Calculated properties

Compound & Space group & Theory & Result \\
\hline
BaAgAuS2 & Cmme & HSE06 & volume of the unit cell 469.9 Å³; number of formula units Z 4 \\
Tl$_2$MnCl$_4$ & I4/mmm, No. 139 & r2SCAN+rVV10 & volume of the unit cell (Z = 2) 383.5 Å³; volume per atom 27.39 Å³ \\
K4CdCl6 & R-3c & HSE06 & volume of the unit cell (hexagonal axes, Z = 6) 1952 Å³; volume per atom 29.57 Å³ \\
Hf$_2$SnO$_6$ & Pbcn, No. 60 & r2SCANh & volume of the unit cell 434.2 Å³; number of atoms in the cell 36; volume per atom 12.06 Å³ \\
1T-TiS$_2$ & P$\bar{3}$m1, No. 164 & rev-vdW-DF2 & volume of the unit cell 55.87 Å³; number of formula units Z 1 \\
B$_5$P$_2$AsBi$_2$ & P1, No. 1 & HSE03 & volume of the unit cell 149.2 Å³; number of formula units Z 1 \\
LaYTa$_2$O$_8$ & Cm, No. 8 & PBEsol & volume of the unit cell 377.9 Å³; number of formula units Z 2; volume per atom 15.75 Å³ \\
Ba$_3$SrTa$_2$S$_9$ & P$\bar{3}$m1, No. 164 & r2SCAN+D3(BJ)-ATM & volume of the unit cell (Z = 1) 402.8 Å³; volume per atom 26.85 Å³ \\
Sn3Si11 & R3m & PBEsol & volume of the unit cell (hexagonal axes) 958.2 Å³; number of atoms in the cell 42; volume per atom 22.81 Å³ \\
BaIn$_4$As$_2$ & C2/m, No. 12 & r2SCAN & volume of the unit cell 400.6 Å³; number of formula units Z 2 \\
rutile IrO$_2$ & - & PBEsol & volume of the unit cell (6 atoms) 63.65 Å³; volume per atom 10.61 Å³ \\
ZrSnO4 & C2/c & rigid-ion Morse (force field) & volume of the unit cell 284.0 Å³; number of atoms in the cell 24 \\
Sr$_4$ScNbO$_8$ & C2/m, No. 12 & PBE & volume of the unit cell 419.4 Å³; number of atoms in the cell 28 \\
SiBCP & P3m1 & PBE & volume of the unit cell (Z = 5) 223.0 Å³ \\
TiPt$_2$S$_5$Se & Cm, No. 8 & rev-vdW-DF2 & volume of the unit cell (Z = 2) 345.0 Å³ \\
chalcopyrite ZnSiN$_2$ & - & PET-OMAD-S (machine-learned potential) & volume of the unit cell (Z = 4) 163.8 Å³ \\